Calculated properties

Task: estimate the r2SCAN+rVV10 result for CuRuBr6 (space group C2/m).
Answer: magnetic moment 0.00 μB per formula unit

Q: What does SOGGA give for Mg3Er (space group Fm-3m) (remark: other calculations of this phase find no net moment)?
A: The magnetic moment per formula unit is 2.48 μB.

Task: estimate the r²SCAN result for PtIn12V3O28 (space group P1).
Answer: magnetic moment per formula unit 0.00 μB

Q: What does r²SCAN give for Na2Ag (space group I4/mcm)?
A: The net moment is 0.00 μB/formula unit.

Task: estimate the PBEsol+SOC result for TiMn4Mo5 (space group P4/mmm) (remark: another spin order may be lower).
Answer: total spin moment per formula unit 3.98 μB

Q: What does r²SCAN give for Eu2ZnN2 (space group I4/mmm)?
A: The magnetic moment per formula unit is 13.93 μB.

Task: estimate the r2SCAN+rVV10 result for Tl2BaTe2 (space group P-3m1).
Answer: total magnetic moment 0.00 μB/formula unit

Q: What does PBEsol give for Zr2MnTi3Nb3Au3 (space group Cmm2) (remark: another spin order may be lower)?
A: The magnetic moment is 1.47 μB/formula unit.

Task: estimate the B3LYP result for EuAuSb (space group P6_3/mmc) (remark: in its own antiferromagnetic order).
Answer: total spin moment 0.00 μB/formula unit

Task: estimate the HSE06 result for NiCoO3 (space group R3).
Answer: magnetic moment 1.0 μB/formula unit

Task: estimate the r²SCAN result for CuZn3W4O16 (space group P2).
Answer: M_tot 1.00 μB per formula unit

Task: estimate the r2SCAN+rVV10 result for LuPaSe4 (space group P2/c).
Answer: net moment 0.00 μB/formula unit

Q: What does PBE give for dichromium carbide (space group Pnnm)?
A: The total magnetic moment is 0.00 μB per formula unit.

Q: What does rev-vdW-DF2 give for Cs4NbO4 (space group I-4)?
A: The magnetic moment per formula unit is 0.00 μB.

Q: What does r²SCAN give for ScNi2Ge2Si (space group I4/mmm)?
A: The M_tot is 0.00 μB per formula unit.

Q: What does BLYP give for Nb3VO8 (space group C222) (remark: another spin order may be lower)?
A: The net moment per formula unit is 0.62 μB.

Task: estimate the r²SCAN result for MgHgTe2 (space group R3m).
Answer: net moment 0.00 μB/formula unit

Q: What does r2SCAN+rVV10 give for CsLuZnS3 (space group Cmcm)?
A: The net magnetic moment is 0.00 μB per formula unit.

Task: estimate the r²SCAN result for LuTi2Se4 (space group C2/m).
Answer: net moment 0.00 μB/formula unit

Task: estimate the rev-vdW-DF2 result for rock-salt scandium antimonide (space group Fm-3m).
Answer: net moment 0.00 μB/formula unit

Task: estimate the PBE result for Pb2TiMoO6 (space group Fm-3m) (remark: doubtful; another spin order may be lower).
Answer: total magnetic moment per formula unit 0.70 μB

Task: estimate the r2SCAN+rVV10 result for Li5CuAs2 (space group Pmmn).
Answer: magnetic moment 0.00 μB per formula unit

Q: What does WC give for BaMnP2Se8 (space group P-3)?
A: The magnetic moment per formula unit is 3.0 μB.

Task: estimate the r²SCAN result for phosphorus pentabromide (space group F-43m).
Answer: total spin moment 0.00 μB per formula unit

Q: What does optB86b-vdW give for Co2Pt2CuAl (space group P4mm) (remark: another spin order may be lower)?
A: The magnetic moment is 3.25 μB per formula unit.

Q: What does r2SCAN+rVV10 give for gallium monoxide (space group Pnnm)?
A: The total magnetic moment is 0.00 μB per formula unit.

Task: estimate the r²SCAN result for FeRuZn6 (space group Cmcm).
Answer: magnetic moment 0.00 μB per formula unit

Q: What does r²SCAN give for ScTi2N3 (space group I4/mmm)?
A: The net magnetic moment is 0.00 μB/formula unit.

Q: What does r2SCAN+U give for Ba15BiCu8W8O48 (space group P1) (remark: the magnetic order is undecided)?
A: The total magnetic moment is 7.00 μB/formula unit.

Task: estimate the r²SCAN result for Ba2ZnAlSi2 (space group P-6m2).
Answer: total spin moment 0.00 μB per formula unit

Task: estimate the r²SCAN result for Mg7Hf(BO3)6 (space group R-3).
Answer: net moment m per formula unit 0.00 μB

Q: What does vdW-DF-cx give for germanium(IV) sulfide (space group P6_3mc)?
A: The total spin moment is 0.00 μB per formula unit.